Simulation summary

We ran r2SCAN on Mg7Ga2Al2 (space group C2/m) and found that its unscreened free-carrier plasma energy ħω_p is 5.90 eV, its minimum unscreened ħω_p over polarizations is 5.47 eV, its first (lowest) plasmon energy is 12.51 eV, its plasmonic figure of merit −ε′/ε″ at 633 nm is 1.4, its opaque-surface solar absorptance α_sol is 17 % and its T_lum (film thickness 10 nm) is 15 %. We ran r2SCAN on Ba2Au3InSn4 (space group P-4m2) and found that its unscreened free-carrier plasma energy ħω_p is 4.09 eV, its minimum unscreened ħω_p over polarizations is 2.57 eV, its first (lowest) plasmon energy is 11.20 eV, its plasmonic figure of merit −ε′/ε″ at 633 nm is 0.02, its opaque-surface solar absorptance α_sol is 42 % and its T_lum (film thickness 10 nm) is 25 %. We ran r2SCAN+rVV10 on Ba4AuZn (space group P4/mmm) and found that its unscreened free-carrier plasma energy ħω_p is 2.89 eV, its minimum unscreened ħω_p over polarizations is 1.97 eV, its first (lowest) plasmon energy is 7.98 eV, its plasmonic figure of merit −ε′/ε″ at 633 nm is 0.57, its opaque-surface solar absorptance α_sol is 45 % and its T_lum (film thickness 10 nm) is 47 %. We ran r2SCAN on BaCa2MgZn4 (space group R-3m) and found that its unscreened free-carrier plasma energy ħω_p is 2.68 eV, its minimum unscreened ħω_p over polarizations is 2.61 eV, its first (lowest) plasmon energy is 9.87 eV, its plasmonic figure of merit −ε′/ε″ at 633 nm is 0.83, its opaque-surface solar absorptance α_sol is 33 % and its T_lum (film thickness 10 nm) is 36 %. When Ga2GePd8 (space group Immm) is calculated with r2SCAN, the unscreened free-carrier plasma energy ħω_p is 4.76 eV, the minimum unscreened ħω_p over polarizations is 4.43 eV, the plasmonic figure of merit −ε′/ε″ at 633 nm is 0.35, the opaque-surface solar absorptance α_sol is 35 %, the T_lum (film thickness 10 nm) is 23 % and the spectral width of the hyperbolic regime is 0.00 eV. We ran r2SCAN on AlCa3Mg (space group Pm-3m) and found that its unscreened free-carrier plasma energy ħω_p is 3.28 eV, its first (lowest) plasmon energy is 10.21 eV, its plasmonic figure of merit −ε′/ε″ at 633 nm is 0.75, its opaque-surface solar absorptance α_sol is 36 %, its T_lum (film thickness 10 nm) is 46 % and its average imaginary part of the interband relative permittivity (800–2500 nm) is 32. When InLa3Li3Si2 (space group P-62m) is calculated with r2SCAN, the unscreened free-carrier plasma energy ħω_p is 2.15 eV, the minimum unscreened ħω_p over polarizations is 1.33 eV, the first (lowest) plasmon energy is 12.27 eV, the opaque-surface solar absorptance α_sol is 49 %, the T_lum (film thickness 10 nm) is 22 % and the spectral width of the hyperbolic regime is 0.00 eV. When Mg2NiPdGa4 (space group Amm2) is calculated with r2SCAN, the unscreened free-carrier plasma energy ħω_p is 5.88 eV, the minimum unscreened ħω_p over polarizations is 4.66 eV, the first (lowest) plasmon energy is 14.54 eV, the plasmonic figure of merit −ε′/ε″ at 633 nm is 0.28, the opaque-surface solar absorptance α_sol is 33 % and the T_lum (film thickness 10 nm) is 25 %. We ran r2SCAN on In3RhSn2Y3 (space group P-62m) and found that its unscreened free-carrier plasma energy ħω_p is 2.87 eV, its first (lowest) plasmon energy is 13.31 eV, its opaque-surface solar absorptance α_sol is 49 %, its T_lum (film thickness 10 nm) is 19 %, its spectral width of the hyperbolic regime is 0.00 eV and its average imaginary part of the interband relative permittivity (800–2500 nm) is 16. We ran r2SCAN on IrRuTi2 (space group P4/mmm) and found that its unscreened free-carrier plasma energy ħω_p is 4.86 eV, its minimum unscreened ħω_p over polarizations is 4.16 eV, its first (lowest) plasmon energy is 11.36 eV, its opaque-surface solar absorptance α_sol is 44 %, its T_lum (film thickness 10 nm) is 15 % and its spectral width of the hyperbolic regime is 0.00 eV. When Mg3PdRu2Sn3 (space group P-62m) is calculated with r2SCAN, the unscreened free-carrier plasma energy ħω_p is 3.58 eV, the minimum unscreened ħω_p over polarizations is 3.27 eV, the first (lowest) plasmon energy is 16.25 eV, the opaque-surface solar absorptance α_sol is 46 %, the T_lum (film thickness 10 nm) is 34 % and the spectral width of the hyperbolic regime is 0.00 eV. When Au5Mg6Sn (space group Immm) is calculated with r2SCAN, the unscreened free-carrier plasma energy ħω_p is 6.82 eV, the minimum unscreened ħω_p over polarizations is 6.58 eV, the first (lowest) plasmon energy is 9.31 eV, the plasmonic figure of merit −ε′/ε″ at 633 nm is 2.4, the opaque-surface solar absorptance α_sol is 13 % and the T_lum (film thickness 10 nm) is 24 %. When Au4InMg2Sn (space group R-3m) is calculated with r2SCAN, the unscreened free-carrier plasma energy ħω_p is 6.48 eV, the minimum unscreened ħω_p over polarizations is 6.32 eV, the first (lowest) plasmon energy is 11.34 eV, the plasmonic figure of merit −ε′/ε″ at 633 nm is 1.3, the opaque-surface solar absorptance α_sol is 19 % and the T_lum (film thickness 10 nm) is 16 %. When AuSb4Y2 (space group P-4m2) is calculated with r2SCAN+rVV10, the unscreened free-carrier plasma energy ħω_p is 5.15 eV, the minimum unscreened ħω_p over polarizations is 2.76 eV, the first (lowest) plasmon energy is 14.50 eV, the opaque-surface solar absorptance α_sol is 41 %, the T_lum (film thickness 10 nm) is 32 % and the spectral width of the hyperbolic regime is 0.00 eV. We ran r2SCAN on La2Ir4Ge3Sb (space group P-4m2) and found that its unscreened free-carrier plasma energy ħω_p is 3.55 eV, its minimum unscreened ħω_p over polarizations is 1.43 eV, its first (lowest) plasmon energy is 15.19 eV, its opaque-surface solar absorptance α_sol is 47 %, its T_lum (film thickness 10 nm) is 29 % and its spectral width of the hyperbolic regime is 0.20 eV. When Ga4Ge2Mg3 (space group P-62m) is calculated with r2SCAN, the unscreened free-carrier plasma energy ħω_p is 5.89 eV, the minimum unscreened ħω_p over polarizations is 5.74 eV, the first (lowest) plasmon energy is 14.25 eV, the plasmonic figure of merit −ε′/ε″ at 633 nm is 0.08, the opaque-surface solar absorptance α_sol is 32 % and the T_lum (film thickness 10 nm) is 8 %.